crystal & space group & method & result \\
\hline
PaNTe & P4/nmm & r2SCAN+D4 & conventional cell volume (Z = 2) 131.8 Å³; volume per atom 21.97 Å³ \\
Ti3C2Sn MAX phase & P63/mmc & SCAN+rVV10 & conventional cell volume (12 atoms) 157.3 Å³ \\